Calculated properties

When AlInGa2As3Sb (space group Amm2) (+4.5% biaxial strain in the (001) plane) is calculated with r2SCAN meta-GGA, the lowest q = 0 optical phonon frequency ν_opt (minus sign if imaginary) is 41.57 cm-1.
When Al₂PtV (space group P4/mmm, #123) is calculated with HSE06 hybrid DFT, the lowest q = 0 optical phonon frequency ν_opt (minus sign if imaginary) is 140.9 cm-1.
We ran GGA-PBEsol on PdSrSb (space group P6̄m2, #187) and found that its lowest q = 0 optical phonon frequency ν_opt (minus sign if imaginary) is 89.15 cm-1.
We ran r2SCAN meta-GGA on MnCdTe₂ (space group Pmm2, #25) (lattice fixed to that of CdZnTe₂) and found that its lowest q = 0 optical phonon frequency ν_opt (minus sign if imaginary) is 23.73 cm-1.
When sodium aluminum molybdate (space group P3̄m1, #164) is calculated with LC-ωPBE, the lowest q = 0 optical phonon frequency ν_opt (minus sign if imaginary) is 45.46 cm-1.
When Ru₂NbTi (space group P4/mmm, #123) (sheared by +2.4% between the [100] and [001] axes) is calculated with HSE06 hybrid DFT, the lowest q = 0 optical phonon frequency ν_opt (minus sign if imaginary) is 120.4 cm-1.
When hexagonal Mn₃Ge (ε_biax = +1.2% in the (112̄0) plane) is calculated with r2SCAN meta-GGA, the lowest q = 0 optical phonon frequency ν_opt (minus sign if imaginary) is 111.8 cm-1.
In the lab, CaO2 (tetragonal, I4/mmm) shows a refractive index of 1.895 (at 589 nm). We ran GGA-PBEsol on CaO2 (space group Immm) and found that its lowest q = 0 optical phonon frequency ν_opt (minus sign if imaginary) is 222.7 cm-1, its ⟨ε_∞⟩ is 3.304 and its static refractive index n(0) averaged over directions is 1.818.
We ran optPBE-vdW on Ba2HFCl2 (space group P-4m2) (on the lattice of Sr2HFCl2) and found that its lowest q = 0 optical phonon frequency ν_opt (minus sign if imaginary) is 85.09 cm-1.
We ran GGA-PBEsol on TaHf (space group Pm3̄m, #221) (ε_biax = -2.25% in the (001) plane) and found that its lowest q = 0 optical phonon frequency ν_opt (minus sign if imaginary) is 140.7 cm-1.
As measured, Cu2GeSe3 (tetragonal) has a thermal conductivity of 2.4 W/(m K) (300 K, with excess Ge). When Cu2GeSe3 (space group Cmc21) is calculated with r2SCAN meta-GGA, the lowest q = 0 optical phonon frequency ν_opt (minus sign if imaginary) is 46.38 cm-1, the average κ_L at 300 K is 4.935 W m-1 K-1 and the isotopically pure lattice thermal conductivity κ_pure at 300 K, averaged over x, y and z is 4.982 W m-1 K-1.
We ran PET-OMat-S (machine-learned potential) on InLiGeSe₄ (space group I4̄, #82) and found that its lowest q = 0 optical phonon frequency ν_opt (minus sign if imaginary) is 64.51 cm-1.
When MgRbSbI₆ (space group P312, #149) (pressurized to 6 GPa) is calculated with GGA-PBEsol, the lowest q = 0 optical phonon frequency ν_opt (minus sign if imaginary) is -38.51 cm-1, the ⟨ε_∞⟩ is 5.940, the static refractive index n(0) averaged over directions is 2.437 and the Δn (n_e − n_o) is -0.085.
When normal spinel dizinc stannate (space group Fd3̄m, #227) (lattice fixed to that of Zn₂PbO₄) is calculated with r2SCAN meta-GGA, the lowest q = 0 optical phonon frequency ν_opt (minus sign if imaginary) is 102.2 cm-1.
When zinc indium selenide (space group P4̄2m, #111) (+2% (001) biaxial strain, out-of-plane dimension fixed) is calculated with r2SCAN meta-GGA, the lowest q = 0 optical phonon frequency ν_opt (minus sign if imaginary) is 57.23 cm-1.
When ordered GeS₁.₅Se₀.₅ (space group Pm, #6) (ε_biax = -2% in the (100) plane) is calculated with rVV10, the lowest q = 0 optical phonon frequency ν_opt (minus sign if imaginary) is 84.66 cm-1.